Computed values

## Pd₂SnTh₂ in Cmmm
DFT-r2SCAN results
E_f: -0.85 eV/atom

## monoclinic As₂Te₃
DFT-r2SCAN results
E_f: 0.00 eV/atom
observed: formation enthalpy -37.7 kJ/mol (monoclinic, 298.15 K)

## KF3 in P4/mbm
r2SCAN+rVV10 results
E_f: -1.59 eV/atom

## Al₂NiRu in P4/mmm
DFT-PBEsol results
E_f: -0.69 eV/atom

## AlSiTe in R3̄m
r2SCAN+rVV10 results
E_f: -0.29 eV/atom

## IrPY in Pnma
DFT-r2SCAN results
E_f: -1.23 eV/atom

## ScSe₂Y in P3̄m1
DFT-r2SCAN results
E_f: -1.87 eV/atom

## BBeSc in P6̄2m
DFT-PBE results
E_f: -0.33 eV/atom

## Y3Ni in Cmcm
DFT-r2SCAN results
E_f: -0.18 eV/atom

## Cl₃H₄NV in P4̄3m
r2SCAN+rVV10 results
E_f: -1.04 eV/atom

## SrCoP in P63/mmc, no spin
DFT-r2SCAN results
E_f: -0.66 eV/atom

## Au₃Ba₂Zn in P6̄m2
DFT-PBE results
E_f: -0.66 eV/atom